DFT results

Task: estimate the MACE-MPA-0+D3(BJ) (machine-learned potential) result for Te2Se in R3m.
Answer: cell volume per atom 29.2 Å^3/atom